Calculations on CoNbO₄ (C2/m) with r²SCAN+U yield a volume of the unit cell (Z = 4) of 282.2 Å³.
With DFT (PBEsol), we obtain for AlCo₂Zr (I4/mmm) a volume of the unit cell of 107.8 Å³ and a number of atoms in the cell of 8.
With DFT (PBEsol), we obtain for MoTa₂W₂ (C2/m) a volume of the unit cell (Z = 2) of 162.6 Å³.
With r²SCAN+rVV10, we obtain for C₁₇H₁₅IN₂O (C2) a volume of the unit cell of 1470 Å³ and a number of atoms in the cell of 144.
Calculations on Al₂As₂InP (Imm2) with PET-OMAD-S (machine-learned potential) yield a volume of the unit cell of 283.8 Å³ and a number of formula units Z of 2.
Calculations on Nb5Mo3 (R32) with AM05 yield a volume of the unit cell (hexagonal axes) of 408.7 Å³ and a number of atoms in the cell of 24.
Calculations on Ge3Si3C4 (R3m) with DFT (r2SCAN) yield a volume of the unit cell (hexagonal axes) of 398.5 Å³, a number of formula units Z of 3 and a volume per atom of 13.28 Å³.
With DFT (r2SCAN), we obtain for LiFeSn2O6 (R3) (remark: not the ground state) a volume of the unit cell (hexagonal axes, Z = 3) of 334.5 Å³.
Calculations on Ni₂PSi₃ (Pn-3m) with DFT (r2SCAN) yield a volume of the unit cell (12 atoms) of 159.0 Å³.
With AM05, we obtain for tetragonal Mo₅Si₃ (I4/mcm) a volume of the unit cell of 449.4 Å³ and a number of atoms in the cell of 32.
With DFT (PBEsol), we obtain for monoclinic BaBiO₃ (C2/m) a volume of the unit cell (20 atoms) of 329.4 Å³ and a volume per atom of 16.47 Å³.
With optB86b-vdW, we obtain for CdBeSSe (P3m1) a volume of the unit cell of 253.7 Å³, a number of formula units Z of 3 and a volume per atom of 21.14 Å³.
With r²SCAN+U, we obtain for GaIn₃O₁₀Ti₂ (P2₁) a volume of the unit cell of 362.6 Å³ and a number of formula units Z of 2.
Calculations on AlNiY (P-62m) with DFT (r2SCAN) yield a volume of the unit cell of 162.5 Å³ and a number of atoms in the cell of 9.
With DFT (PBEsol), we obtain for CrNa₃O₄ (I-42m) a volume of the unit cell of 235.4 Å³ and a number of formula units Z of 2.
With r²SCAN+rVV10, we obtain for AlS (R3m) a volume of the unit cell (hexagonal axes, Z = 6) of 262.0 Å³.
Calculations on CsCuTe₃Th (Cmcm) with DFT (r2SCAN) yield a volume of the unit cell of 893.8 Å³ and a number of atoms in the cell of 24.
With DFT (r2SCAN), we obtain for La₂O₅Pt (I4/mcm) a volume of the unit cell (Z = 4) of 516.8 Å³.
Calculations on Hf₃N₅TiZr (Imm2) with DFT (r2SCAN) yield a volume of the unit cell of 225.6 Å³ and a number of formula units Z of 2.
Calculations on Na₂PtTe₂ (Cmc2₁) with PET-OMat-S (machine-learned potential) yield a volume of the unit cell of 565.7 Å³ and a number of formula units Z of 4.
Calculations on V5Ni4P4 (I4/m) with DFT (r2SCAN) yield a volume of the unit cell (Z = 2) of 302.4 Å³.
Calculations on CsNa2(CO3)2 (C2/m) with DFT (r2SCAN) yield a volume of the unit cell (Z = 2) of 334.0 Å³.
Calculations on CdZrO3 (R3c) with DFT (PBEsol) yield a volume of the unit cell (hexagonal axes, Z = 6) of 387.1 Å³.
Calculations on In3Li5O4 (Pm) with DFT (PBEsol) yield a volume of the unit cell (Z = 1) of 171.8 Å³ and a volume per atom of 14.32 Å³.